| Compound | Symmetry | Theory | Result |
|---|---|---|---|
| RbTiTaO5 | P21/m | r2SCAN | cell volume V (Z = 2) 249.9 Å³ |
| TiVO4 | I-4m2 | r2SCAN | conventional cell volume (Z = 2) 134.2 Å³ |
| calcium selenide (CaSe2) | Pnnm, #58 | SCAN+rVV10 | unit-cell volume (6 atoms) 172.2 Å³; volume per atom 28.71 Å³ |
| Cd3SSeTe | P3m1, #156 | r2SCAN | unit cell volume (6 atoms) 177.2 Å³ |